Calculated properties

According to DFT-PBEsol, orthorhombic Li2GeSe2Te (Imm2) ((001) in-plane biaxial strain of -1.5%) (remark: doubtful) has a mean electronic relative permittivity of 6.755 and a long-wavelength refractive index (mean over directions) of 2.599.

At the DFT-r2SCAN level, AgBC4P4 (P-43m) shows a mean electronic relative permittivity of 3.564, a long-wavelength refractive index (mean over directions) of 1.888 and a birefringence (extraordinary less ordinary index) of 0.000.

At the DFT-PBEsol level, triclinic Sn3Pb5O12 (P1) (remark: doubtful) shows a mean electronic relative permittivity of 7.410 and a long-wavelength refractive index (mean over directions) of 2.722.

At the DFT-r2SCAN level, tetragonal CaPb4S5 (I4/m) shows a mean electronic relative permittivity of 10.81 and a long-wavelength refractive index (mean over directions) of 3.288.

According to r²SCAN+D3(BJ), triclinic Zn4Se3SF4 (P1) has a mean electronic relative permittivity of 3.724 and a long-wavelength refractive index (mean over directions) of 1.930.

According to DFT-PBEsol, tetragonal LiLa2AuO2Se2 (P-4m2) (remark: doubtful) has a mean electronic relative permittivity of 7.998 and a long-wavelength refractive index (mean over directions) of 2.828.

At the DFT-r2SCAN level, RbLi2BiCl6 (R-3) shows a mean electronic relative permittivity of 2.711, a long-wavelength refractive index (mean over directions) of 1.647 and a birefringence (extraordinary less ordinary index) of -0.162.

According to DFT-PBEsol, monoclinic RbTaSCl4 (C2) has a mean electronic relative permittivity of 3.784 and a long-wavelength refractive index (mean over directions) of 1.945.